| Crystal | Symmetry | Theory | Result |
|---|---|---|---|
| ordered Mg0.75Zn0.25S | P-43m, cubic | DFT (r2SCAN) | cell volume V 175.1 Å³; number of atoms in the cell 8 |
| YFeNi3Pt | P-6m2, hexagonal | DFT (PBEsol) | unit cell volume 85.94 Å³; number of formula units Z 1 |
| ordered LaI1.5Cl1.5 | Cm, monoclinic | DFT (r2SCAN) | unit-cell volume (16 atoms) 555.0 Å³ |
| BaCu4CdO4 | C2221, orthorhombic | DFT (r2SCAN) | volume of the unit cell 624.8 Å³; number of formula units Z 4 |